We ran DFT (LDA) on 2H-WSe2 (P63/mmc) and found that its unit-cell volume is 117.3 Å³ and its number of formula units Z is 2.
When Ga3Ge2IrSc3 (No. 189) is calculated with DFT-r2SCAN, the volume of the conventional unit cell (Z = 1) is 156.2 Å³.
When Bi6Cu2Mn7Sb2 (No. 164) is calculated with r2SCAN+rVV10, the unit cell volume is 379.4 Å³ and the number of formula units Z is 1.
We ran PET-OMat-S (machine-learned potential) on IrPtSi2 (No. 31) and found that its unit cell volume is 119.1 Å³ and its number of atoms in the cell is 8.